Compound & Symmetry & Theory & Remark & Mean carrier speed at the Fermi energy [10⁵ m/s] \\
\hline
cubic GaAg$_{3}$ & Pm$\bar{3}$m & rSCAN & doubtful & 11.94 \\
cubic In$_{2}$Bi & Fm$\bar{3}$m & SCAN & doubtful & 5.691 \\